Compound  Symmetry  System  Method  Remark  Result  experiment
Ni8P  I4/mmm  -  r2SCAN  -  shortest Ni–Ni distance 2.40 angstrom; first-neighbor distance r(Ni–P) 2.42 angstrom  -
Mg2TaN3  C2/c  -  r2SCAN  -  hull distance 0.0 meV per atom; cohesive energy of the solid 5.61 eV per atom; mass density 6.14 g cm⁻³; E_form (SOC) -1.320 eV per atom  -
Co2NbSn  Fm-3m  -  r2SCAN  -  shear elastic modulus 85.3 GPa; Young modulus 222 GPa; lateral contraction ratio ν 0.30; mass density 9.36 g cm⁻³; bulk modulus under hydrostatic loading 188 GPa; universal anisotropic index 0.45  density 9.43 g/cm³ (AlCu2Mn type, X-ray density)
BaCaAg2AsP  C2/m  -  PBEsol  -  lowest zone-center optical phonon frequency (negative if imaginary) 43.89 cm-1  -
Rb2AgNbS4  Fddd  F_{S} defect  r2SCAN+rVV10 with HSE06 band edges  -  emission bandwidth at 300 K for hole capture by a center of charge 0 0.44 eV  -
Fr4RbP4  Cm  -  HSE06  -  highest P on-site moment magnitude within atom-centered spheres 0.11 Bohr magnetons  -
Cu2CoO4  Fd-3m  -  Boltzmann equation in r2SCAN+U  without scattering by electrons or spins  κL,max/κL,min at 300 K from the r²SCAN+U phonon BTE 1.00; lattice thermal conductivity along the least conductive direction at 300 K (BTE, r2SCAN+U) 40.13 W/mK; r2SCAN+U BTE lattice thermal conductivity κ_lat at 300 K, averaged over x, y and z 40.13 W/mK; average lattice thermal conductivity at 300 K for a grain size of 50 nm (r2SCAN+U) 11.7 W/mK  -
Y2Ag3Au2  Cmmm  -  r2SCAN  -  DOS at the Fermi level 0.41 per eV per atom  -
a-Sb–Te–S (53 at.% Sb, 28 at.% Te and 19 at.% S)  -  -  r2SCAN with HSE06's shift  a learned potential made the glass  refractive index at 1550 nm 4.759  -
Hf2Mn3Ir  P63/mmc  gap: HSE06, wavelength: 365, period: 100, width: 30, height: 150  Meep, on r2SCAN  -  WGP extinction ratio at 365 nm 32.7 dB; 365 nm transmittance as a wire-grid polarizer 66 %  -
Mg4Pd3In8  P-4m2  -  r2SCAN  -  E_form -0.31 eV per atom  -
hexagonal FeGe  P6/mmm  -  revPBE+D3  -  E_form -0.19 eV per atom  -
Sr12Ga6Sn  Im-3  -  r2SCAN  -  theoretical band gap in the presence of spin-orbit coupling 0.00 eV  -
La5Mo4O16  P1  -  r2SCAN+U  -  hull distance 19 meV per atom; mass density 6.64 g cm⁻³  -
VPdPt  Cmcm  -  r2SCAN  -  E_form -0.48 eV per atom  -
Hf4Ga2GeC  P-3m1  -  SevenNet-l3i5 (machine-learned potential)  -  lowest zone-center optical phonon frequency (negative if imaginary) 46.46 cm-1  -
Ca3Zn2Si4  C2/m  -  r2SCAN  -  C44 56.8 GPa; C55 55.6 GPa; C66 51.0 GPa; C15 -16.7 GPa; C25 -12.1 GPa; C35 -25.0 GPa  -
lithium iron orthosilicate (Li2FeSiO4)  P21/c  -  r2SCAN+U  -  magnetization M 0.00 μB/atom  -
Y3RuGa3Sn2  P-62m  -  r2SCAN  -  absorptive part of the interband relative permittivity at 0.5 eV 21; absorptive part of the interband relative permittivity at 0.75 eV 20; absorptive part of the interband relative permittivity at 1 eV 24; absorptive part of the interband relative permittivity at 1.25 eV 21; absorptive part of the interband relative permittivity at 1.5 eV 28; absorptive part of the interband relative permittivity at 2 eV 17  -
Li2AgZnF8  Cmmm  -  r2SCAN  -  C_abs/V of a small sphere in water (400–700 nm) 11 μm²/μm³; C_abs/V of a small sphere in water (700–1350 nm) 8.5 μm²/μm³  -
C6H11NO4  C2  -  r2SCAN+rVV10  -  K/G 1.67; longitudinal sound velocity 4.57 km s⁻¹; transverse sound velocity 2.64 km s⁻¹; Debye-averaged speed of sound 2.93 km s⁻¹; Debye characteristic temperature 434 K; minimum lattice thermal conductivity κ_min 1.4 W/mK  -
YMnNiC2  I-4m2  -  r2SCAN  -  principal component of the electric field gradient at the yttrium site -5.46 ×10²¹ V/m²; Y quadrupolar asymmetry parameter ηQ 0.00; principal component of the electric field gradient at the manganese site 1.58 ×10²¹ V/m²; Mn quadrupolar asymmetry parameter ηQ 0.00; magnitude of CQ(Mn) 12.6 MHz; highest NQR transition frequency for Mn 3.78 MHz  -
Ba2Te3  I41/amd  -  r2SCAN+rVV10  -  plasma frequency 3.05 eV; RMS Fermi velocity 4.49 ×10⁵ m/s; ρλ 34.3 ×10⁻¹⁶ Ω m²; minimum plasma energy ħω_p 0.67 eV; largest intraband plasma frequency 3.71 eV; resistivity × MFP along the best axis 24.3 ×10⁻¹⁶ Ω m²  -
Ca7CuPt2O12  C2  -  r2SCAN  -  theoretical smallest direct band-gap energy Eg,dir 1.32 eV; theoretical band gap in the presence of spin-orbit coupling 1.22 eV  -
LiTePSe  R3m  -  HSEsol  -  theoretical band gap 0.35 eV  -
SmZrPt6  P4/mmm  (112) facet  r2SCAN  -  surface energy per unit area 1.82 J m-2  -
Ta6FeAl  Pm-3  -  r2SCAN  -  average volume per atom 16.9 A^3/atom  -
Sr2Cu2SeSF2  P4mm  -  r2SCAN  -  linear pressure coefficient of Eg 73.4 meV/GPa; theoretical volumetric deformation potential of the energy gap -5.11 eV; theoretical direct band gap deformation potential ∂Eg,dir/∂ln V -5.11 eV; bulk modulus under hydrostatic loading 69.6 GPa  -
Ta2ZrSi3C6  P3m1  -  HSE06  -  E_form 0.00 eV per atom  -
TlSrFe2Br8  P1  -  HSE06  -  theoretical smallest direct band-gap energy Eg,dir 2.21 eV; theoretical band gap in the presence of spin-orbit coupling 1.46 eV  -
LiScAl2  Fm-3m  -  r2SCAN+rVV10  -  average volume per atom 17.6 A^3/atom  -
InSnO2  R-3m  -  r2SCAN  -  CIE L* 82; a* coordinate in CIELAB color space -1; CIE 1976 b* coordinate 15; C* value in CIELAB color space 15  -